DFT results

CaWS4 [P2/c] by DFT (PBEsol) (remark: doubtful: the gap is so narrow that the bands may be inverted) → hole mass (harmonic mean over directions) 0.559 m_e
Cs2ZnSi [Cmcm, orthorhombic] by DFT (PBEsol) → hole mass (harmonic mean over directions) 0.462 m_e, shear modulus (Hill average) 4.34 GPa, Young's modulus (Hill average) 11.87 GPa, Poisson's ratio (Hill average) 0.367, longitudinal speed of sound in a polycrystal 2.234 km/s
CdHg3Mg4S2Se6 [Cm, monoclinic], uniaxial strain ∥ [010]: +2%, transverse dimensions constant by PBEsol+D3(BJ) → hole mass (harmonic mean over directions) 0.231 m_e
ZnGaNO [Pca21, orthorhombic] by DFT (PBEsol) → hole mass (harmonic mean over directions) 0.537 m_e, median energy of the optical transitions 7.204 eV